DFT results

Formula  Space group  Functional  Remark  Result
tetragonal strontium nickel tungstate  -  CHGNet 0.3.0+D3(BJ) (machine-learned potential)  not the ground state  cell volume V 250.4 Å³; number of atoms in the cell 20
CuSc  Cmcm  PET-OMAD-S (machine-learned potential)  -  cell volume V (Z = 4) 136.2 Å³
strontium bromate (Sr(BrO3)2)  Fdd2  r2SCAN+rVV10  -  cell volume V (Z = 8) 1140 Å³
LaIr5  P6/mmm  vdW-DF2  -  cell volume V 117.4 Å³; number of formula units Z 1
InSbTe2  R-3m  PBEsol  -  cell volume V (hexagonal axes) 369.5 Å³; number of atoms in the cell 12
VAgCd2  P4/mmm  r²SCAN  -  cell volume V 74.92 Å³; number of formula units Z 1
alpha-PbO2-type titania  -  r²SCAN  -  cell volume V (Z = 4) 122.5 Å³
GaAl3N2P2  P3m1  MS0  -  cell volume V 123.3 Å³; number of formula units Z 1; volume per atom 15.41 Å³
indium(III) antimonide (InSb)  P-6m2  LAK  -  cell volume V (Z = 1) 58.65 Å³
TiWSi4  F222  MS2  -  cell volume V (Z = 4) 326.7 Å³
PbZrO2Se  P4/mmm  PBE  -  cell volume V 97.42 Å³; number of atoms in the cell 5
IrAu8  I4/mmm  r²SCAN  -  cell volume V (18 atoms) 308.0 Å³; volume per atom 17.11 Å³
TaWN2  P-6m2  PET-OMat-S (machine-learned potential)  -  cell volume V (Z = 1) 42.77 Å³
aluminium tantalate (AlTaO4)  C2/m  LDA  -  cell volume V (24 atoms) 275.9 Å³
Mo2WO9  Cmmm  MACE-MPA-0 (machine-learned potential)  -  cell volume V (24 atoms) 374.2 Å³
Y3MgAg3In2  Amm2  r²SCAN  -  cell volume V 419.0 Å³; number of atoms in the cell 18